DFT results

Crystal & Case & Method & Electronic density of states near the Fermi level (within about 0.2 eV) [states/eV per atom] \\
\hline
Nb5Pd4As4 & (110) film, approx. thickness 7 Å, Pt instead of the outermost Pd & r2SCAN meta-GGA & 0.495 \\